Formula & Symmetry & System & Functional & Result & measured \\
\hline
tetragonal Pd₅Cd & #123 & - & PBEsol+DMFT & electronic specific heat coefficient 27.480 mJ/(mol K²) & - \\
Aurivillius-phase strontium bismuth tantalate (SrBi2Ta2O9) & #36 & - & r²SCAN & heat capacity at 50 K and constant volume 64 J/(mol K); heat capacity at 100 K and constant volume 140 J/(mol K); heat capacity at 200 K and constant volume 235 J/(mol K); heat capacity at 298 K and constant volume 280 J/(mol K); heat capacity at 600 K and constant volume 328 J/(mol K); heat capacity at 1000 K and constant volume 342 J/(mol K) & heat capacity = 286.6 J/(mol K) (298.15 K) \\
monoclinic Ag₂AuF₆ & #15 & - & r²SCAN & ΔE_hull 70 meV/atom; cohesive energy per atom 2.84 eV/atom; density of states at the Fermi level 0.14 per eV per atom; Sommerfeld constant without mass enhancement 2.97 mJ/(mol K²); ρ_calc 6.15 g/cm^3; energy of formation including the spin-orbit interaction -1.246 eV/atom & - \\
rhombohedral Nb₂IrCo & #166 & - & PBEsol+DMFT & electronic specific heat coefficient 29.104 mJ/(mol K²) & - \\
VCo8 & I4/mmm & - & r²SCAN & ΔE_hull 44 meV/atom; cohesive energy per atom 4.71 eV/atom; density of states at the Fermi level 0.64 per eV per atom; Sommerfeld constant without mass enhancement 13.59 mJ/(mol K²); ρ_calc 8.74 g/cm^3 & - \\
Y2Cr2C3 & C2/m & (010) surface, 6.7 Å film & PBEsol+DMFT & electronic specific heat coefficient 15.267 mJ/(mol K²) & - \\
trigonal CsAu₃S₂ & #164 & - & r2SCAN+rVV10 & vibrational entropy at 50 K 78.0 J/(mol K); vibrational entropy at 100 K 143.4 J/(mol K); vibrational entropy at 200 K 226.2 J/(mol K); vibrational entropy at 298 K 280.8 J/(mol K); vibrational entropy at 600 K 382.2 J/(mol K); vibrational entropy at 1000 K 457.8 J/(mol K) & - \\
orthorhombic Mg₃NbRh₄ & #47 & - & r²SCAN & ΔE_hull 34 meV/atom; cohesive energy per atom 4.75 eV/atom; density of states at the Fermi level 0.38 per eV per atom; Sommerfeld constant without mass enhancement 7.12 mJ/(mol K²); ρ_calc 7.91 g/cm^3 & - \\
tetragonal Hg₄MnSe₅ & #82 & - & r2SCAN+rVV10 & ΔE_hull 30 meV/atom; cohesive energy per atom 2.35 eV/atom; density of states at the Fermi level 0.005 per eV per atom; Sommerfeld constant without mass enhancement 0.11 mJ/(mol K²); ρ_calc 7.41 g/cm^3; energy of formation including the spin-orbit interaction -0.369 eV/atom & - \\
monoclinic Ca₂Ge₃O₈ & #12 & - & r²SCAN & heat capacity at 50 K and constant volume 21 J/(mol K); heat capacity at 100 K and constant volume 78 J/(mol K); heat capacity at 200 K and constant volume 178 J/(mol K); heat capacity at 298 K and constant volume 237 J/(mol K); heat capacity at 600 K and constant volume 296 J/(mol K); heat capacity at 1000 K and constant volume 313 J/(mol K) & - \\
orthorhombic MoNi₂ & #63 & - & PBEsol+DMFT & electronic specific heat coefficient 4.581 mJ/(mol K²) & - \\
orthorhombic MgPt₂Al₂ & #59 & - & r²SCAN & ΔE_hull 80 meV/atom; cohesive energy per atom 4.98 eV/atom; density of states at the Fermi level 0.41 per eV per atom; Sommerfeld constant without mass enhancement 4.85 mJ/(mol K²); ρ_calc 9.39 g/cm^3; energy of formation including the spin-orbit interaction -0.911 eV/atom & - \\